SSc₃Se₃ (I4₁32, #214), start: r²SCAN
functional: G0W0@r2SCAN
lifetime of electrons at 2 eV by G0W0: 1.7 fs
inelastic mean free path of electrons at 2 eV by G0W0: 0.2 nm
inelastic mean free path of electrons at 5 eV by G0W0: 0.7 nm